DFT results

K6H5Cl (space group C2/m) | DFT (r2SCAN) | electron effective mass at 10° from [101]: 0.89 m_0 | electron effective mass at 11° from [10−1]: 1.1 m_0 | electron m* (∥ b): 1.1 m_0
C17H16O5 (space group P-1) | r2SCAN+rVV10 | effective mass of electrons at an angle of 30° to the crystallographic b axis: 28 m_0 | electron effective mass at 12° from [1−1−1]: 39 m_0
trigonal CsMgMoCl6 (space group P312) | r2SCAN+U+rVV10 | mn* parallel to the (001) plane: 9.9 m_0 | c-axis electron effective mass: 8.5 m_0
triclinic BaV13O18 (space group P1) | r2SCAN+U | effective mass of electrons at an angle of 10° to the crystallographic b axis: 7.6 m_0
trigonal AcRhPuO6 (space group P312) | DFT (r2SCAN) | mn* parallel to the (001) plane: 11 m_0
Sr3EuZr4O12 (space group Pm) | DFT (r2SCAN) | electron m* (∥ b): 0.66 m_0 | electron effective mass at 7° from [101]: 0.85 m_0 | electron effective mass at 8° from [10−1]: 1.1 m_0
Sr4Fe3MoO12 (space group P4/mmm) | r2SCAN+U | mn* parallel to the (001) plane: 2.3 m_0 | c-axis electron effective mass: 0.45 m_0
tetragonal Bi2AmO4I (space group P4/mmm) | DFT (r2SCAN) | mn* parallel to the (001) plane: 0.19 m_0 | c-axis electron effective mass: 0.53 m_0
trigonal NdSmGeBr2 (space group P3m1) | r2SCAN+rVV10 | mn* parallel to the (001) plane: 0.21 m_0 | c-axis electron effective mass: 1.0 m_0
orthorhombic Pb(SCN)Cl (space group Pnma) | DFT (r2SCAN) | electron m* (∥ b): 1.2 m_0 | c-axis electron effective mass: 2.0 m_0 | electron effective mass along a: 2.6 m_0
trigonal Sr3HfTi2O9 (space group P-3m1) | DFT (r2SCAN) | mn* parallel to the (001) plane: 0.77 m_0 | c-axis electron effective mass: 0.78 m_0
orthorhombic ZnSb2O(PO4)2 (space group P212121) | DFT (r2SCAN) | electron effective mass along a: 3.6 m_0 | electron m* (∥ b): 7.1 m_0 | c-axis electron effective mass: 16 m_0
Rb2TlCl3 (space group Immm) | r2SCAN+rVV10 | electron m* (∥ b): 0.34 m_0 | electron effective mass along a: 1.3 m_0 | c-axis electron effective mass: 6.4 m_0
trigonal K2ThSb2O6 (space group P-3m1) | r2SCAN+rVV10 | mn* parallel to the (001) plane: 0.87 m_0 | c-axis electron effective mass: 1.9 m_0
triclinic C16H12Cl2HgN4O2 (space group P-1) | r2SCAN+rVV10 | me* (26° from [100]): 1.7 m_0 | electron effective mass at 7° from [110]: 2.6 m_0
monoclinic NaCaMnCl5 (space group C2/c) | r2SCAN+U+rVV10 | electron m* (∥ b): 1.1 m_0 | electron effective mass at 3° from [10−1]: 1.1 m_0 | electron effective mass at 10° from [101]: 1.2 m_0
rhombohedral K3Bi3NpS8 (space group R-3m) | r2SCAN+rVV10 | mn* parallel to the (001) plane: 9.6 m_0 | c-axis electron effective mass: 30 m_0
YAuGeS3 (space group Cmcm) | DFT (r2SCAN) | electron effective mass along a: 0.28 m_0 | c-axis electron effective mass: 0.34 m_0 | electron m* (∥ b): 5.9 m_0
triclinic CsBe2(HPO4)(PO4) (space group P-1) | DFT (r2SCAN) | electron effective mass at 17° from [1−1−1]: 0.50 m_0 | effective mass of electrons at an angle of 23° to the crystallographic b axis: 0.51 m_0 | effective mass of conduction electrons along a direction inclined 20° to the reciprocal lattice vector a*: 0.54 m_0
C10H12F6O6 (space group P21/c) | r2SCAN+rVV10 | electron m* (∥ b): 1.9 m_0 | electron mass 6° off the c-axis: 35 m_0
tetragonal Ca4BiPO (space group I4mm) | DFT (r2SCAN) | mn* parallel to the (001) plane: 0.23 m_0 | c-axis electron effective mass: 1.2 m_0
trigonal RbNaTeCl6 (space group P312) | r2SCAN+rVV10 | mn* parallel to the (001) plane: 2.7 m_0 | c-axis electron effective mass: 1.4 m_0
orthorhombic Ba2VN3 (space group Cmcm) | DFT (r2SCAN) | c-axis electron effective mass: 0.22 m_0 | electron m* (∥ b): 1.2 m_0 | electron effective mass along a: 2.3 m_0
Nd2HgO4 (space group C2/m) | DFT (r2SCAN) | me* (16° from [100]): 0.79 m_0 | electron m* (∥ b): 1.2 m_0 | me* (16° from c*): 3.1 m_0
SiH2Br2 (space group Fdd2) | r2SCAN+rVV10 | c-axis electron effective mass: 0.44 m_0 | electron effective mass along a: 0.67 m_0 | electron m* (∥ b): 1.1 m_0
Ag2Mo2O7 (space group C2/m) | DFT (r2SCAN) | me* (20° from [100]): 1.2 m_0 | me* (20° from c*): 1.9 m_0 | electron m* (∥ b): 6.0 m_0
orthorhombic Rb2PdCrS4 (space group Fddd) | r2SCAN+rVV10 | electron m* (∥ b): 3.5 m_0 | c-axis electron effective mass: 5.2 m_0 | electron effective mass along a: 9.4 m_0
monoclinic Ba2YAlO5 (space group P21/c) | DFT (r2SCAN) | me* (7° from [100]): 0.45 m_0 | electron m* (∥ b): 0.78 m_0 | me* (7° from c*): 0.84 m_0
Na2PbVCl8 (space group P2/m) | r2SCAN+U+rVV10 | effective mass of electrons in the [101] direction: 0.28 m_0 | electron m* (∥ b): 0.68 m_0
Gd3Al4AmO12 (space group Pm) | DFT (r2SCAN) | effective mass of conduction electrons along a direction inclined 13° to the reciprocal lattice vector a*: 4.1 m_0 | electron mass 13° off the c-axis: 7.9 m_0
tetragonal yttrium oxide fluoride | DFT (r2SCAN) | mn* parallel to the (001) plane: 0.87 m_0 | c-axis electron effective mass: 1.1 m_0
Y2Ag3BiS6 (space group C2/m) | DFT (r2SCAN) | electron m* (∥ b): 0.21 m_0 | electron mass 8° off the c-axis: 1.1 m_0 | effective mass of conduction electrons along a direction inclined 8° to the reciprocal lattice vector a*: 6.8 m_0